Computed values

According to HSE06, monoclinic RbMgAsS3 in No. 11 has a theoretical energy band gap of 2.0 eV. At the HSE06 level, monoclinic (NH4)4KMgZn6In2F21 in No. 5 shows a theoretical smallest direct gap of 4.91 eV and a theoretical E_gap with SO coupling of 4.70 eV. At the r2SCAN level, cubic magnesium dimolybdate in No. 205 shows a density of 3.06 g/cc, a formation energy with respect to competing phases of 18 meV per atom and an atomization energy per atom of 5.59 eV atom⁻¹. At the r²SCAN+rVV10 level, triclinic C18H6Br2Cl6N in No. 2 shows a number of 4p electrons per bromine atom in filled states of 5.0, a DOS-weighted average of E − E_VBM over occupied Br 4p states of -2.88 eV, a number of 3p electrons per chlorine atom in filled states of 5.0 and a DOS-weighted average of E − E_VBM over occupied Cl 3p states of -3.77 eV.